Simulation summary

Crystal & Symmetry & Method & Result \\
\hline
AlCeNi & No. 189 & DFT-r2SCAN & shear modulus G 42.4 GPa; Young's modulus of elasticity 111 GPa; Poisson ratio (ν) 0.31; mass density 6.84 g/cm3; inverse volume compressibility 93.3 GPa; universal elastic anisotropy index 0.79 \\
MnIr4Al5 & P4/mmm & DFT-r2SCAN & Fermi-level DOS projected onto Mn 3d orbitals (per eV per Mn atom) 0.50; Fermi-level DOS projected onto Ir 5d orbitals (per eV per Ir atom) 0.15; Fermi-level DOS projected onto Al 3p orbitals (per eV per Al atom) 0.082 \\